Simulation summary

ZrWSi4 [F222]
functional: PET-MAD-S 1.6 (machine-learned potential)
cell volume V: 353.3 Å³
number of formula units Z: 4

NiNb [Pm-3m]
functional: HSE06
cell volume V (2 atoms): 28.41 Å³

Li2AgAl [F-43m]
functional: PBEsol
cell volume V: 240.1 Å³
number of formula units Z: 4

BaSr2CaZr2Ti2O12 [R3m]
functional: SevenNet-l3i5 (machine-learned potential)
cell volume V (hexagonal axes): 825.5 Å³
number of formula units Z: 3

Hg5S4Se [I-4m2]
functional: LAK
cell volume V: 567.4 Å³
number of formula units Z: 2
volume per atom: 28.37 Å³

Sb2Se2S [P21/m]
functional: PBEsol
cell volume V (Z = 2): 257.6 Å³

Fe6Be2H [Fm-3m]
functional: r²SCAN
cell volume V (36 atoms): 355.0 Å³

Sc2WTe5 [P1]
functional: r2SCAN+rVV10
cell volume V (Z = 3): 681.4 Å³